First-principles data

crystal	symmetry	method	result
Ru4Ta3	Pnma, No. 62	r2SCAN	hull distance 10 meV per atom; cohesion energy 7.41 eV atom⁻¹; total DOS at the Fermi energy 0.53 per eV per atom; Sommerfeld parameter γ from the bare DOS at EF 8.68 mJ/(mol K²); calculated density 14.48 g/cc; formation energy E_f calculated with spin–orbit coupling (SOC) -0.412 eV atom⁻¹
La2PPt7Rh	Amm2, No. 38	r2SCAN	hull distance 19 meV per atom; cohesion energy 6.11 eV atom⁻¹; total DOS at the Fermi energy 0.42 per eV per atom; Sommerfeld parameter γ from the bare DOS at EF 10.8 mJ/(mol K²); calculated density 14.55 g/cc; formation energy E_f calculated with spin–orbit coupling (SOC) -0.951 eV atom⁻¹
Ge2IrRuSr	I-4m2, No. 119	r2SCAN	hull distance 0.0 meV per atom; cohesion energy 5.25 eV atom⁻¹; total DOS at the Fermi energy 0.43 per eV per atom; Sommerfeld parameter γ from the bare DOS at EF 5.05 mJ/(mol K²); calculated density 9.14 g/cc; formation energy E_f calculated with spin–orbit coupling (SOC) -0.649 eV atom⁻¹
BBr5Pr2Y2	C2/m, No. 12	r2SCAN+rVV10	hull distance 14 meV per atom; total DOS at the Fermi energy 0.34 per eV per atom; Sommerfeld parameter γ from the bare DOS at EF 8.1 mJ/(mol K²); calculated density 4.95 g/cc
HfNbZr14	Amm2, No. 38	r2SCAN	hull distance 60 meV per atom; cohesion energy 5.72 eV atom⁻¹; total DOS at the Fermi energy 1.01 per eV per atom; Sommerfeld parameter γ from the bare DOS at EF 38.1 mJ/(mol K²); calculated density 6.96 g/cc; formation energy E_f calculated with spin–orbit coupling (SOC) 0.053 eV atom⁻¹
La6Au5Sn	Cmmm	r2SCAN	hull distance 76 meV per atom; cohesion energy 4.49 eV atom⁻¹; total DOS at the Fermi energy 0.69 per eV per atom; Sommerfeld parameter γ from the bare DOS at EF 19.4 mJ/(mol K²); calculated density 9.75 g/cc; formation energy E_f calculated with spin–orbit coupling (SOC) -0.845 eV atom⁻¹
Co2Ga2La3	Immm, No. 71	r2SCAN	hull distance 90 meV per atom; cohesion energy 4.17 eV atom⁻¹; total DOS at the Fermi energy 0.81 per eV per atom; Sommerfeld parameter γ from the bare DOS at EF 13.44 mJ/(mol K²); calculated density 6.64 g/cc
Cr5MoSi2	P-4m2, No. 115	r2SCAN	hull distance 43 meV per atom; cohesion energy 4.21 eV atom⁻¹; total DOS at the Fermi energy 0.58 per eV per atom; Sommerfeld parameter γ from the bare DOS at EF 10.88 mJ/(mol K²); calculated density 7.03 g/cc
CuLa5	P4/mmm, No. 123	r2SCAN	hull distance 10 meV per atom; cohesion energy 3.97 eV atom⁻¹; total DOS at the Fermi energy 1.25 per eV per atom; Sommerfeld parameter γ from the bare DOS at EF 17.70 mJ/(mol K²); calculated density 6.27 g/cc
LaPd2Zn	R-3m, No. 166	r2SCAN	hull distance 8 meV per atom; cohesion energy 4.18 eV atom⁻¹; total DOS at the Fermi energy 0.46 per eV per atom; Sommerfeld parameter γ from the bare DOS at EF 4.36 mJ/(mol K²); calculated density 8.45 g/cc
Ga3MgSc5	P63/mcm, No. 193	r2SCAN	hull distance 7 meV per atom; cohesion energy 3.91 eV atom⁻¹; total DOS at the Fermi energy 0.54 per eV per atom; Sommerfeld parameter γ from the bare DOS at EF 11.34 mJ/(mol K²); calculated density 4.22 g/cc
RuRh2Pt	C2/m	r2SCAN	hull distance 32 meV per atom; cohesion energy 5.72 eV atom⁻¹; total DOS at the Fermi energy 1.04 per eV per atom; Sommerfeld parameter γ from the bare DOS at EF 9.80 mJ/(mol K²); calculated density 14.85 g/cc; formation energy E_f calculated with spin–orbit coupling (SOC) -0.011 eV atom⁻¹
Co3Ni6Pt	P21/m	r2SCAN	hull distance 53 meV per atom; cohesion energy 4.78 eV atom⁻¹; total DOS at the Fermi energy 1.03 per eV per atom; Sommerfeld parameter γ from the bare DOS at EF 24.4 mJ/(mol K²); calculated density 10.75 g/cc; formation energy E_f calculated with spin–orbit coupling (SOC) 0.001 eV atom⁻¹
ErNi5Si3	Pnma, No. 62	r2SCAN	hull distance 0.0 meV per atom; total DOS at the Fermi energy 0.43 per eV per atom; Sommerfeld parameter γ from the bare DOS at EF 9.09 mJ/(mol K²); calculated density 7.95 g/cc
CY2	Fd-3m, No. 227	r2SCAN	hull distance 17 meV per atom; cohesion energy 5.69 eV atom⁻¹; total DOS at the Fermi energy 0.61 per eV per atom; Sommerfeld parameter γ from the bare DOS at EF 4.32 mJ/(mol K²); calculated density 4.56 g/cc
SrMg2Ga4	Immm	r2SCAN	hull distance 45 meV per atom; cohesion energy 2.70 eV atom⁻¹; total DOS at the Fermi energy 0.37 per eV per atom; Sommerfeld parameter γ from the bare DOS at EF 6.09 mJ/(mol K²); calculated density 4.40 g/cc